DFT results

rocksalt PbTe (Fm-3m) by r²SCAN+rVV10 and r²SCAN → electron–LO-phonon coupling constant αe 0.473, electron polaron stabilization energy 7.0 meV, electron effective mass including polaronic renormalisation 0.16 m_e, hole–LO-phonon Fröhlich coupling αh 0.434, binding energy of the hole polaron 6.4 meV, hole polaron effective mass 0.13 m_e
NaCaVO4 (Cmcm) by r2SCAN → electron–LO-phonon coupling constant αe 6.36, hole–LO-phonon Fröhlich coupling αh 7.34, average LO phonon energy 45 meV
BaTeO4 (P2_1/c) by r2SCAN → electron–LO-phonon coupling constant αe 3.02, electron polaron stabilization energy 140 meV, electron effective mass including polaronic renormalisation 1.1 m_e, hole–LO-phonon Fröhlich coupling αh 5.93, average LO phonon energy 44 meV
AlNb3(AsO4)6 (R3) by r2SCAN → electron–LO-phonon coupling constant αe 6.85, hole–LO-phonon Fröhlich coupling αh 8.71, average LO phonon energy 78 meV
Ag2BeSnS4 (I-4) by r2SCAN → electron–LO-phonon coupling constant αe 0.426, electron polaron stabilization energy 15 meV, electron effective mass including polaronic renormalisation 0.23 m_e, hole–LO-phonon Fröhlich coupling αh 0.939, binding energy of the hole polaron 35 meV, average LO phonon energy 36 meV
Sr3SiO5 (P4/ncc) by r2SCAN → electron–LO-phonon coupling constant αe 2.46, electron polaron stabilization energy 139 meV, electron effective mass including polaronic renormalisation 0.69 m_e, average LO phonon energy 55 meV
monoclinic Ga2O3 by r2SCAN → electron–LO-phonon coupling constant αe 1.24, electron polaron stabilization energy 91 meV, electron effective mass including polaronic renormalisation 0.33 m_e, average LO phonon energy 73 meV
BaSr2GaO4F (I4/mcm) by r2SCAN → electron–LO-phonon coupling constant αe 2.34, electron polaron stabilization energy 125 meV, electron effective mass including polaronic renormalisation 0.65 m_e, hole–LO-phonon Fröhlich coupling αh 6.34, average LO phonon energy 52 meV
SbSiTe3 (R-3) by r²SCAN+rVV10 and r²SCAN → electron–LO-phonon coupling constant αe 0.347, electron polaron stabilization energy 5.8 meV, electron effective mass including polaronic renormalisation 0.15 m_e, hole–LO-phonon Fröhlich coupling αh 0.883, binding energy of the hole polaron 15 meV, hole polaron effective mass 0.89 m_e
RbOH·H2O (Cmc21) by r2SCAN → electron–LO-phonon coupling constant αe 3.59, electron polaron stabilization energy 168 meV, electron effective mass including polaronic renormalisation 1.0 m_e, average LO phonon energy 44 meV
BaCaAuBi (F-43m) by r²SCAN+rVV10 and r²SCAN → electron–LO-phonon coupling constant αe 0.249, electron polaron stabilization energy 3.7 meV, electron effective mass including polaronic renormalisation 0.15 m_e, hole–LO-phonon Fröhlich coupling αh 0.331, binding energy of the hole polaron 5.0 meV, hole polaron effective mass 0.31 m_e
Sr6N2Te3 (R-3c) by r²SCAN+rVV10 and r²SCAN → electron–LO-phonon coupling constant αe 1.11, electron polaron stabilization energy 36 meV, electron effective mass including polaronic renormalisation 0.32 m_e, hole–LO-phonon Fröhlich coupling αh 1.84, binding energy of the hole polaron 59 meV, hole polaron effective mass 0.98 m_e
BaCuScSe3 (Cmcm) by r2SCAN → electron–LO-phonon coupling constant αe 1.50, electron polaron stabilization energy 40 meV, electron effective mass including polaronic renormalisation 0.93 m_e, hole–LO-phonon Fröhlich coupling αh 1.35, binding energy of the hole polaron 36 meV, hole polaron effective mass 0.68 m_e
Rb2PdSe2 (Immm) by r²SCAN+rVV10 and r²SCAN → electron–LO-phonon coupling constant αe 1.77, electron polaron stabilization energy 28 meV, electron effective mass including polaronic renormalisation 0.94 m_e, average LO phonon energy 16 meV
Mg2CdZn2S5 (I-4m2) by r2SCAN → electron–LO-phonon coupling constant αe 0.724, electron polaron stabilization energy 31 meV, electron effective mass including polaronic renormalisation 0.26 m_e, average LO phonon energy 43 meV
BaSr(SeO3)2 (R-3) by r2SCAN → electron–LO-phonon coupling constant αe 7.90, hole–LO-phonon Fröhlich coupling αh 8.59, average LO phonon energy 33 meV